Simulation summary

formula	symmetry	theory	remark	result
intermetallic Rh6PtGa	C2/m, monoclinic	r2SCAN	-	elastic stiffness C44 137 GPa; elastic stiffness C55 93.2 GPa; elastic stiffness C66 139 GPa; elastic stiffness C15 -25.3 GPa; elastic stiffness C25 -1.7 GPa; elastic stiffness C35 33.2 GPa
palladium iridium oxide (PdIrO4)	P2/m, monoclinic	r2SCAN	-	elastic stiffness C46 8.0 GPa
MgFeB4	Cmmm	r2SCAN	-	elastic stiffness C11 544 GPa; elastic stiffness C12 76.6 GPa; elastic stiffness C13 66.3 GPa; elastic stiffness C22 517 GPa; elastic stiffness C23 67.2 GPa; elastic stiffness C33 396 GPa
CuHo3SiS7	P63, hexagonal	r2SCAN	-	elastic stiffness C11 140 GPa; elastic stiffness C12 44.6 GPa; elastic stiffness C13 57.6 GPa; elastic stiffness C33 89.5 GPa; elastic stiffness C44 41.8 GPa
κ-Ga2O3	-	r2SCAN	-	elastic stiffness C11 341 GPa; elastic stiffness C12 167 GPa; elastic stiffness C13 139 GPa; elastic stiffness C22 297 GPa; elastic stiffness C23 138 GPa; elastic stiffness C33 302 GPa
Cr2ZrCP	Cmcm, orthorhombic	r2SCAN	-	elastic stiffness C11 303 GPa; elastic stiffness C12 139 GPa; elastic stiffness C13 135 GPa; elastic stiffness C22 295 GPa; elastic stiffness C23 100 GPa; elastic stiffness C33 359 GPa
VPd5Cu4	Pmma	r2SCAN	elastically unstable	elastic stiffness C11 285 GPa; elastic stiffness C12 146 GPa; elastic stiffness C13 89.0 GPa; elastic stiffness C22 199 GPa; elastic stiffness C23 180 GPa; elastic stiffness C33 243 GPa
PbFe2As2O10H2	C2/m, monoclinic	r²SCAN+U	-	elastic stiffness C11 154 GPa; elastic stiffness C12 62.2 GPa; elastic stiffness C13 70.4 GPa; elastic stiffness C22 167 GPa; elastic stiffness C23 62.7 GPa; elastic stiffness C33 144 GPa